Formula; Space group; Case; Theory; Remark; Defect formation energy of the +2 charge state for E_F at the valence band edge [eV]; Defect formation energy of the 0 charge state for E_F at the valence band edge [eV]
Mg2Cd2Te3Se; C2; Te on Se's site, in the growth that favours it most; r²SCAN+rVV10 with HSE06 band edges; Its formation energy is below zero at every Fermi level, so either the crystal takes up this defect in bulk, or a competing phase that would limit it isn't listed; 0.29; -0.25